Simulation summary

r2SCAN+rVV10 with HSE06 band edges predicts that tetragonal InGaSb₂(001) [zincblende (100)] with a monoclinic Ni₃Sn₄(001) overlayer (remark: this method failed a lab check: a barrier's change between two metals on one substrate) has a Φ_Bn of 0.129 eV and a Φ_Bp of -0.0161 eV.